First-principles data

With r2SCAN+rVV10, we obtain for hexagonal CuRaAs (P6_3/mmc) a nearest neighbours (Cu–As) of 2.52 Å and a nearest neighbours (Ra–Cu) of 3.47 Å. With r²SCAN, we obtain for trigonal Cs3CmSb2O6 (P-3m1) a nearest neighbours (Sb–O) of 1.94 Å, a nearest neighbours (Cm–O) of 2.37 Å and a nearest neighbours (Cs–O) of 3.17 Å. With r²SCAN, we obtain for rhombohedral SnCdTl2O6 (R3) a nearest neighbours (Sn–O) of 2.06 Å, a nearest neighbours (Tl–O) of 2.18 Å and a nearest neighbours (Cd–O) of 2.23 Å. With r²SCAN, we obtain for tetragonal Ga3CuBa (I4mm) a nearest neighbours (Cu–Ga) of 2.54 Å and a nearest neighbours (Ba–Ga) of 3.35 Å. Calculations on orthorhombic Co2ZrHf2Si3 (Cmcm) with r²SCAN yield a nearest neighbours (Co–Si) of 2.25 Å, a nearest neighbours (Zr–Si) of 2.67 Å and a nearest neighbours (Hf–Si) of 2.72 Å. Calculations on Ag2TiF8 (P-3m1) with r²SCAN yield a nearest neighbours (Ti–F) of 1.87 Å and a nearest neighbours (Ag–F) of 2.07 Å. With r²SCAN, we obtain for monoclinic V4TiTlS8 (C2/m) a nearest neighbours (V–S) of 2.28 Å, a nearest neighbours (Ti–S) of 2.43 Å and a nearest neighbours (Tl–S) of 3.31 Å. With r2SCAN+rVV10, we obtain for orthorhombic GaHg2LiCl4 (Fddd) a nearest neighbours (Ga–Cl) of 2.19 Å, a nearest neighbours (Li–Cl) of 2.41 Å and a nearest neighbours (Hg–Cl) of 3.53 Å.